Within GGA-PBEsol, AgInS2 [P3m1, no. 156] (remark: doubtful) is found to have an average Fermi velocity of 2.465 10⁵ m/s.
Within r²SCAN, L12 Ni3Pd [Pm-3m] (remark: doubtful) is found to have an average Fermi velocity of 2.696 10⁵ m/s.
Hf2MnIr [Fm-3m, no. 225] was studied in WC (remark: doubtful), where its average Fermi velocity equals 3.385 10⁵ m/s.
Ca2InSn [P4/mmm] was studied in OFR2 (remark: doubtful), where its average Fermi velocity equals 7.002 10⁵ m/s.